Calculations on Mg1 Mn1 O8 Se2 (I-4m2) with r2SCAN+U yield an ω_max of 953 1/cm, a highest long-wavelength LO phonon frequency ω_LO of 949 1/cm, an average phonon wavenumber of 385 1/cm, a first-moment Debye temperature of 738 K, a width of the largest phonon bandgap of 324 1/cm and a zero-point vibrational energy (ZPVE) of 71.5 meV per atom.

Calculations on conduction electrons in Bi2 S3 (R-3c) with HSE06 with spin–orbit coupling yield a Seebeck coefficient (1e+18 cm⁻³ doping, 900 K) of -115 μV K⁻¹, a Seebeck coefficient (1e+19 cm⁻³ doping, 900 K) of -507 μV K⁻¹, a Seebeck coefficient (1e+20 cm⁻³ doping, 900 K) of -327 μV K⁻¹ and a Seebeck coefficient (1e+21 cm⁻³ doping, 900 K) of -134 μV K⁻¹.

With r2SCAN+rVV10, we obtain for Ag1 La3 Se7 Sn1 (P63) (at T = 300 K) a κ_L of 1.2 W/(m·K), an isotopically pure κ_ph of 1.2 W/(m·K), a polycrystalline lattice thermal conductivity (100 nm grain size) of 0.88 W/(m·K), a lattice thermal diffusivity α_L of 0.77 mm²/s, a heat capacity at constant volume (C_v) of 1.51 MJ/(m³ K) and an anharmonic phonon linewidth as a percentage of phonon frequency (weighted by heat capacity) of 1.9.

Calculations on amorphous In74Ga26 oxide with r2SCAN+rVV10 (remark: a learned potential made the glass) yield a c_v (harmonic, 100 K) of 0.173 kJ/(kg K), a c_v (harmonic, 150 K) of 0.250 kJ/(kg K), a c_v (harmonic, 200 K) of 0.310 kJ/(kg K), a c_v (harmonic, 250 K) of 0.353 kJ/(kg K), a c_v (harmonic, 300 K) of 0.384 kJ/(kg K) and a c_v (harmonic, 400 K) of 0.423 kJ/(kg K).

Calculations on RuAgCu2 (P2/m) with PBEsol yield a volumetric mass density of 10.44 g/cc, a mean NN distance of 2.541 Å, a unit-cell edge length a of 4.669 Å, a b of 2.541 Å, a unit cell dimension c of 4.864 Å and a lattice parameter β (conventional cell) of 112.1 °.

With r2SCAN, we obtain for NiZnSb2 (P-3m1) an imaginary dielectric function ε_2 (interband only) at 3 eV of 17 and an imaginary dielectric function ε_2 (interband only) at 5 eV of 6.8.

Calculations on an antimony antisite on the bismuth site (SbBi) in Bi1 Sb3 Te6 (Cm) (growth conditions most conducive to defect formation) with r2SCAN+rVV10 with HSE06 band edges yield an energy of formation for net charge 0 with the electron chemical potential at the VBM of -0.06 eV.

With r2SCAN+rVV10, we obtain for B1 NdS(100)/tetragonal Cu2CdSnS4(001) (remark: this method failed a lab check: work of separation) an interfacial work of separation of 1.36 J/m2.

With PET-OMat-S (machine-learned potential), we obtain for Ge1 In1 Mn2 (I4mm) a ΔE_f of 0.05 eV per atom.

Calculations on Al4 Hf1 V2 (I4/mmm) with HSE06 yield a ΔE_f of -0.41 eV per atom.

Calculations on conduction electrons in Al1 Te1 (P63/mmc) with r2SCAN with spin–orbit coupling (remark: The undoped crystal's own electrons and holes change the coefficient by 10 μV/K or more up to 10¹⁸ per cm³ at 900 K, and the second set's often at heavier doping and lower temperature too. Those values hang on the gap, and on giving electrons and holes the same relaxation time. r2SCAN usually makes a gap too narrow. HSE06 gives these bands a gap of 1.38 eV) yield a Seebeck coefficient (1e+18 cm⁻³ doping, 900 K) of -661 μV K⁻¹, a Seebeck coefficient (1e+19 cm⁻³ doping, 900 K) of -490 μV K⁻¹, a Seebeck coefficient (1e+20 cm⁻³ doping, 900 K) of -295 μV K⁻¹ and a Seebeck coefficient (1e+21 cm⁻³ doping, 900 K) of -116 μV K⁻¹.

With r2SCAN, we obtain for La3RuN (Pnma) a number of electrons in occupied 2p states per N atom of 3.9 and an occupied N 2p band centre relative to E_F of -2.70 eV.

Calculations on Cr4 Mn5 V1 (P4/mmm) with r2SCAN yield a d(log moment)/d(log volume) of 0.94 and a bulk modulus −V(∂P/∂V) of 88.7 GPa.

With r2SCAN, we obtain for As3 Sb1 (Pmmn) an unscreened Drude plasma energy of 2.53 eV, a lowest of the three principal unscreened plasma energies of 1.27 eV, a position of the lowest plasmon resonance of 17.61 eV, a solar absorptance α_s (opaque) of 41 % and a width of the energy range where the principal components of Re ε differ in sign of 0.65 eV.

Calculations on As2 Ba2 Te5 (P21) with HSE06 yield a calculated band gap E_g of 0.70 eV.

Calculations on SrCd2Bi2 (P-3m1) with PBEsol yield a lowest optical phonon frequency at Γ (imaginary shown as negative) of 32.31 1/cm.

Calculations on an aluminum-on-lanthanum substitution (AlLa) in a-O-La-Si (18.2 at.% La and 18.2 at.% Si, balance O) (⟨…⟩ over sites) with HSE06 (remark: this method failed its lab check; a learned potential made the glass; the carrier often lies away from the defect) yield an ε(-/0) − E_v of 5.24 eV and an E_c − ε(-/0) of 0.59 eV.

With r2SCAN shifted to the HSE06 gap, we obtain for SrPtGeO6 (P-31c) a calculated onset energy in excess of the band gap E_g of 0.00 eV, a photon energy at which the direct absorption coefficient reaches 10 μm⁻¹ of 0.50 eV, an absorption coefficient at 589 nm from direct transitions of 16 per μm and a theoretical maximum power conversion efficiency of a 0.5 μm thick solar cell from direct absorption of 12.0 %.

Calculations on C11H9F2N3O (P-1) with r2SCAN+rVV10 shifted to the HSE06 gap yield a RI (long-wavelength limit) of 1.72, an optical permittivity ε_opt of 2.95, a refractive index at 589 nm of 1.75, an optical birefringence (λ → ∞) of 0.325, an optical birefringence at 589 nm of 0.366 and an Abbe coefficient of 26.

Calculations on MgFe4Rh5 (P4/mmm) with r2SCAN yield an intensity reflection coefficient at 450 nm of 60 %, an intensity reflection coefficient at 550 nm of 59 %, an intensity reflection coefficient at 633 nm of 58 % and an intensity reflection coefficient at 650 nm of 58 %.

Calculations on Al1 Ni1 Tb1 (P-62m) with r2SCAN yield an unscreened Drude plasma energy of 3.55 eV, a lowest of the three principal unscreened plasma energies of 2.81 eV, a position of the lowest plasmon resonance of 14.77 eV, a solar absorptance α_s (opaque) of 41 %, a luminous transmittance of a 10 nm thick film of 21 % and a width of the energy range where the principal components of Re ε differ in sign of 0.00 eV.

With r2SCAN with HSE06 band edges, we obtain for a titanium vacancy defect (VTi) in S5 Sr2 Ti1 Zn1 (Cmc21) (growth conditions most conducive to defect formation) (remark: further charges may be stable; By its imaginary polar vibration the perfect crystal would distort at 0 K, and these numbers are for the undistorted form) an energy of formation for net charge +2 with the electron chemical potential at the VBM of 0.13 eV, an energy of formation for net charge +1 with the electron chemical potential at the VBM of 0.85 eV, an energy of formation for net charge 0 with the electron chemical potential at the VBM of 1.22 eV, an energy of formation for net charge -2 with the electron chemical potential at the VBM of 2.62 eV and an energy of formation for net charge -4 with the electron chemical potential at the VBM of 4.56 eV.

Calculations on HfTaV4 (F-43m) with r2SCAN yield a volumetric mass density of 10 g/cc.

With r2SCAN with spin–orbit coupling, we obtain for Cu1 Mn1 Rh2 (P4/mmm) an orbital contribution to the Cu magnetic moment with spins oriented along the a axis of 0.005 μ_B.